When Pt5CdP [P4/mmm, #123] is calculated with HSE (remark: doubtful: it includes the strain energy of another functional's geometry), the ΔHf is -0.51 eV atom⁻¹. When MgPb3Se2Te2 [Cmm2, #35] is calculated with LDA (remark: doubtful), the orientationally averaged effective hole mass (harmonic average) is 0.138 m₀. When CsAgMn2Cl6 [C2/c] is calculated with r2SCAN+U+rVV10, the Cl 3p orbital occupancy per atom is 5.7 and the band center ε_3p − E_VBM of occupied Cl states is -2.66 eV. When dicobalt boride [P6222, #180] is calculated with r²SCAN, the calculated VBM–CBM gap is 0.00 eV. When Co2B (I4/mcm) is measured, the band gap is 0 eV (a metal, no gap). When NaSnN [P63mc, #186] (at T = 600 K) is calculated with r2SCAN+rVV10, the median phonon MFP for thermal transport is 20 nm, the median speed of heat-carrying phonons is 2.8 km s⁻¹ and the median lifetime of heat-carrying phonons is 6.1 ps. When C6H2O2N2Cl2 [P-1] is calculated with r2SCAN+rVV10, the Pugh ratio (K/G) is 1.97, the longitudinal acoustic velocity is 3.47 km s⁻¹, the transverse elastic wave velocity vt is 1.91 km s⁻¹, the average speed of sound is 2.13 km s⁻¹, the Debye temperature (ΘD) is 270 K and the κ_min is 0.74 W/(m·K). When Bi(TeO3)F [Pca21] is calculated with r²SCAN (remark: signs depend on the cell's orientation), the lattice contribution to the linear electro-optic coefficient r13 is -11.7 pm/V, the lattice contribution to the linear electro-optic coefficient r23 is 6.10 pm/V, the lattice contribution to the linear electro-optic coefficient r33 is 6.62 pm/V, the lattice contribution to the linear electro-optic coefficient r51 is -2.74 pm/V and the lattice contribution to the linear electro-optic coefficient r42 is -1.33 pm/V. When CB electrons in Ca2CdAs2 [Cmc21, #36] is calculated with HSE06 with spin–orbit coupling, the thermoelectric power (TEP) at 300 K with doping of 1e+18 per cubic centimetre is -261 uV/K, the thermoelectric power (TEP) at 300 K with doping of 1e+19 per cubic centimetre is -119 uV/K, the thermoelectric power (TEP) at 300 K with doping of 1e+20 per cubic centimetre is -78 uV/K and the thermoelectric power (TEP) at 300 K with doping of 1e+21 per cubic centimetre is -35 uV/K. We ran HSE on PdPtH6 [R-3, #148] and found that its wavenumber of the lowest-lying optical phonon at the Brillouin zone centre (negative if imaginary) is 148.4 cm-1. When Li7SbO6 [R3, #146] (at T = 300 K) is calculated with r²SCAN, the phonon thermal conductivity (κph) is 4.9 W/(m·K), the isotopically pure lattice thermal conductivity is 5.0 W/(m·K), the κph with boundary scattering for 100 nm grains is 3.7 W/(m·K), the lattice thermal diffusivity (D_lat) is 1.5 mm²/s, the volumetric heat capacity at constant volume is 3.22 MJ/(m³ K) and the heat-capacity-weighted relative anharmonic linewidth (% of phonon frequency) is 3.6. We ran r²SCAN on YAl [Cmcm, #63] and found that its 44 component of the elastic stiffness tensor in Voigt notation is 38.7 GPa, its 55 component of the elastic stiffness tensor in Voigt notation is 70.3 GPa and its 66 component of the elastic stiffness tensor in Voigt notation is 35.8 GPa. When Y3MoO6 [R-3, #148] is calculated with r2SCAN+U, the highest phonon frequency ω_max is 651 cm-1, the average phonon frequency ⟨ω⟩ is 329 cm-1, the Debye temperature from the mean phonon frequency is 631 K, the widest gap in the phonon density of states is 11 cm-1, the zero-point vibrational energy (ZPVE) is 61.2 meV/atom and the cv at 298 K is 0.434 J/g·K. We ran r²SCAN on YbTe3O8 [P-1] and found that its PDOS(EF) of ytterbium 5d orbitals per eV per atom of Yb is 0.024, its PDOS(EF) of ytterbium 4f orbitals per eV per atom of Yb is 4.59, its PDOS(EF) of tellurium 5s orbitals per eV per atom of Te is 0.072, its PDOS(EF) of tellurium 5p orbitals per eV per atom of Te is 0.025 and its PDOS(EF) of oxygen 2p orbitals per eV per atom of O is 0.063. When ordered AgI0.5Cl0.5 [I-42d, #122] is calculated with r2SCAN+rVV10, the electric field gradient Vzz at Ag is -1.98 ×10²¹ V/m², the quadrupole asymmetry parameter for silver is 0.10, the electric field gradient Vzz at I is -0.64 ×10²¹ V/m², the quadrupole asymmetry parameter for iodine is 0.00, the unsigned quadrupole coupling constant (QCC) of I is 10.6 MHz and the highest NQR transition frequency for I is 3.18 MHz. When the (111) surface of CaCu3O4 [Pm-3n, #223] (a half-occupied layer of Ca termination above Cu3O4) is calculated with r²SCAN, the site-projected magnetic moment of the outermost Cu atoms is 0.41 μB. We ran r2SCAN+rVV10 on C19H16AuClN2 [Cc] and found that its energy above the convex hull is 210 meV/atom, its atomization energy per atom is 5.10 eV atom⁻¹, its density ρ is 2.10 g cm⁻³ and its heat of formation with spin-orbit effects included is -0.009 eV atom⁻¹. We ran r2SCAN+DMFT at 600 K with a fixed double counting, paramagnetic on Ni2CoS6 [Pbca, #61] (double counting: fixed, bands: r2scan, kelvin: 600) and found that its paramagnetic DMFT band gap is 0.0 eV. When the (100) surface of tarapacaite (potassium chromate) (KO termination above K, from the bulk band edges) is calculated with r²SCAN, the surface electron affinity (EA) is 2.58 eV. We ran r²SCAN on Sr2CoGe2 [C2/m, #12] and found that its mean atomic spin moment of cobalt including its induced spin density is 1.53 μB. When NiFe3O6 [P1, #1] is calculated with r2SCAN+U, the calculated Eg (direct) is 0.68 eV. We ran LDA on CaAg5Mg [I-4m2] and found that its V/N is 18.4 Å^3/atom. We ran r2SCAN+rVV10 on MnVTe4 [P2/m, #10] and found that its avg. Bader vol. (Mn) is 12.1 Å³, its avg. Bader vol. (V) is 11.5 Å³ and its avg. Bader vol. (Te) is 34.2 Å³. When a Nb3Sn contact on AlN(000-1) is calculated with r2SCAN with HSE06 band edges (remark: this method failed its lab check), the Schottky barrier to the conduction band is 1.93 eV and the Schottky barrier to the valence band is 3.67 eV. When NaY3SiS7 [P63] is calculated with r²SCAN, the rms atomic displacement of sodium per Cartesian direction at 0 K is 0.058 angstrom, the rms atomic displacement of yttrium per Cartesian direction at 0 K is 0.041 angstrom, the rms atomic displacement of silicon per Cartesian direction at 0 K is 0.047 angstrom and the rms atomic displacement of sulfur per Cartesian direction at 0 K is 0.051 angstrom.